Computed values

r²SCAN+rVV10 gives SrSe2 (space group I4/mcm) an isochoric heat capacity (50 K) of 32.7 J/(mol K), an isochoric heat capacity (100 K) of 56.7 J/(mol K), an isochoric heat capacity (200 K) of 69.3 J/(mol K), an isochoric heat capacity (298 K) of 72.3 J/(mol K), an isochoric heat capacity (600 K) of 74.1 J/(mol K) and an isochoric heat capacity (1000 K) of 74.7 J/(mol K).
r²SCAN+U predicts that CoGaCrO4 (space group P4_122) has an isochoric heat capacity (50 K) of 10.5 J/(mol K), an isochoric heat capacity (100 K) of 41.3 J/(mol K), an isochoric heat capacity (200 K) of 97.3 J/(mol K), an isochoric heat capacity (298 K) of 129.5 J/(mol K), an isochoric heat capacity (600 K) of 161.0 J/(mol K) and an isochoric heat capacity (1000 K) of 169.4 J/(mol K).
r2SCAN predicts that Y2CdGe2 (space group P4/mbm) has an isochoric heat capacity (50 K) of 46.0 J/(mol K), an isochoric heat capacity (100 K) of 90.5 J/(mol K), an isochoric heat capacity (200 K) of 114.5 J/(mol K), an isochoric heat capacity (298 K) of 120.0 J/(mol K), an isochoric heat capacity (600 K) of 123.5 J/(mol K) and an isochoric heat capacity (1000 K) of 124.5 J/(mol K).
r2SCAN gives LuZnPO (space group R-3m) an isochoric heat capacity (50 K) of 22.4 J/(mol K), an isochoric heat capacity (100 K) of 48.0 J/(mol K), an isochoric heat capacity (200 K) of 76.0 J/(mol K), an isochoric heat capacity (298 K) of 87.2 J/(mol K), an isochoric heat capacity (600 K) of 96.4 J/(mol K) and an isochoric heat capacity (1000 K) of 98.4 J/(mol K).
r²SCAN+rVV10 gives Rb2TeSe4 (space group C2/m) an isochoric heat capacity (50 K) of 96.6 J/(mol K), an isochoric heat capacity (100 K) of 142.8 J/(mol K), an isochoric heat capacity (200 K) of 164.5 J/(mol K), an isochoric heat capacity (298 K) of 170.1 J/(mol K), an isochoric heat capacity (600 K) of 173.6 J/(mol K) and an isochoric heat capacity (1000 K) of 174.3 J/(mol K).
r2SCAN predicts that CaMg2TeO6 (space group R3) has an isochoric heat capacity (50 K) of 16 J/(mol K), an isochoric heat capacity (100 K) of 61 J/(mol K), an isochoric heat capacity (200 K) of 140 J/(mol K), an isochoric heat capacity (298 K) of 184 J/(mol K), an isochoric heat capacity (600 K) of 229 J/(mol K) and an isochoric heat capacity (1000 K) of 242 J/(mol K).
r²SCAN+rVV10 predicts that BaSb2F12 (barium hexafluoroantimonate) (space group P-1) has an isochoric heat capacity (50 K) of 80 J/(mol K), an isochoric heat capacity (100 K) of 164 J/(mol K), an isochoric heat capacity (200 K) of 258 J/(mol K), an isochoric heat capacity (298 K) of 304 J/(mol K), an isochoric heat capacity (600 K) of 352 J/(mol K) and an isochoric heat capacity (1000 K) of 366 J/(mol K).
r2SCAN predicts that InSbS4 (space group Imma) has an isochoric heat capacity (50 K) of 33.6 J/(mol K), an isochoric heat capacity (100 K) of 78.6 J/(mol K), an isochoric heat capacity (200 K) of 123.0 J/(mol K), an isochoric heat capacity (298 K) of 136.2 J/(mol K), an isochoric heat capacity (600 K) of 146.4 J/(mol K) and an isochoric heat capacity (1000 K) of 148.2 J/(mol K).
r2SCAN predicts that ZnGeF6 (zinc hexafluorogermanate) (space group P-31c) has an isochoric heat capacity (50 K) of 25.6 J/(mol K), an isochoric heat capacity (100 K) of 70.4 J/(mol K), an isochoric heat capacity (200 K) of 131.2 J/(mol K), an isochoric heat capacity (298 K) of 160.8 J/(mol K), an isochoric heat capacity (600 K) of 188.0 J/(mol K) and an isochoric heat capacity (1000 K) of 195.2 J/(mol K).
r2SCAN predicts that kyanite-type Al2GeO5 has an isochoric heat capacity (50 K) of 6.4 J/(mol K), an isochoric heat capacity (100 K) of 31.2 J/(mol K), an isochoric heat capacity (200 K) of 90.4 J/(mol K), an isochoric heat capacity (298 K) of 129.6 J/(mol K), an isochoric heat capacity (600 K) of 176.0 J/(mol K) and an isochoric heat capacity (1000 K) of 190.4 J/(mol K).
r2SCAN gives Sr2GaGeN (space group P21/m) an isochoric heat capacity (50 K) of 39.0 J/(mol K), an isochoric heat capacity (100 K) of 78.0 J/(mol K), an isochoric heat capacity (200 K) of 105.5 J/(mol K), an isochoric heat capacity (298 K) of 114.0 J/(mol K), an isochoric heat capacity (600 K) of 121.5 J/(mol K) and an isochoric heat capacity (1000 K) of 123.5 J/(mol K).
r²SCAN+U gives Li2Fe3SnO8 (space group Cc) an isochoric heat capacity (50 K) of 22 J/(mol K), an isochoric heat capacity (100 K) of 83 J/(mol K), an isochoric heat capacity (200 K) of 200 J/(mol K), an isochoric heat capacity (298 K) of 263 J/(mol K), an isochoric heat capacity (600 K) of 323 J/(mol K) and an isochoric heat capacity (1000 K) of 339 J/(mol K).
r²SCAN+U gives tavorite lithium iron hydroxyphosphate (LiFe(PO4)(OH)) an isochoric heat capacity (50 K) of 12.6 J/(mol K), an isochoric heat capacity (100 K) of 47.7 J/(mol K), an isochoric heat capacity (200 K) of 105.3 J/(mol K), an isochoric heat capacity (298 K) of 140.4 J/(mol K), an isochoric heat capacity (600 K) of 187.2 J/(mol K) and an isochoric heat capacity (1000 K) of 206.1 J/(mol K).
r²SCAN+rVV10 predicts that ZnMnTe2 (space group P-4m2) has an isochoric heat capacity (50 K) of 42.4 J/(mol K), an isochoric heat capacity (100 K) of 73.6 J/(mol K), an isochoric heat capacity (200 K) of 91.6 J/(mol K), an isochoric heat capacity (298 K) of 96.0 J/(mol K), an isochoric heat capacity (600 K) of 98.8 J/(mol K) and an isochoric heat capacity (1000 K) of 99.6 J/(mol K).
r2SCAN gives CrAsTe (space group Pca2_1) an isochoric heat capacity (50 K) of 20.7 J/(mol K), an isochoric heat capacity (100 K) of 47.1 J/(mol K), an isochoric heat capacity (200 K) of 65.7 J/(mol K), an isochoric heat capacity (298 K) of 70.5 J/(mol K), an isochoric heat capacity (600 K) of 73.8 J/(mol K) and an isochoric heat capacity (1000 K) of 74.4 J/(mol K).
r²SCAN+rVV10 gives Ca3BiP (space group Pnma) an isochoric heat capacity (50 K) of 46.0 J/(mol K), an isochoric heat capacity (100 K) of 83.0 J/(mol K), an isochoric heat capacity (200 K) of 110.0 J/(mol K), an isochoric heat capacity (298 K) of 117.5 J/(mol K), an isochoric heat capacity (600 K) of 123.0 J/(mol K) and an isochoric heat capacity (1000 K) of 124.0 J/(mol K).